We ran DFT-r2SCAN on wolframite-type scandium tantalate and found that its E_form is -3.5 eV/atom. We ran r2SCAN+U on FePO4 (iron phosphate) (No. 5) and found that its E_form is -1.9 eV/atom. Experimentally, FePO4 (heterosite, Pnma) has a formation enthalpy of -299.6 kcal/mol, or -2.165 eV/atom. We ran r2SCAN+rVV10 on Na4PbSi2Se6 (C2) and found that its E_form is -1.0 eV/atom. We ran DFT-r2SCAN on Ni3Au2In2 (No. 166) and found that its E_form is -0.1 eV/atom. We ran DFT-r2SCAN on TlCuBr2F (P4/mmm) and found that its E_form is -1.0 eV/atom. When In3PAs2 (Imm2) is calculated with SevenNet-l3i5 (machine-learned potential), the E_form is -0.2 eV/atom. When K2IrCl5·H2O (No. 62) is calculated with DFT-r2SCAN, the E_form is -1.4 eV/atom. When C3H3BrN2S3 (P21/m) is calculated with r2SCAN+D3(BJ), the E_form is 0.1 eV/atom. We ran DFT-r2SCAN on B6AsN4 (No. 147) and found that its E_form is -0.9 eV/atom. We ran DFT-HSE06 on Au3Sb (I4/mmm) and found that its E_form is 0.1 eV/atom. We ran r2SCAN+U on Li3Fe2HP4O14 (No. 2) and found that its E_form is -2.3 eV/atom. When A15 tungsten is calculated with DFT-r2SCAN, the E_form is 0.1 eV/atom.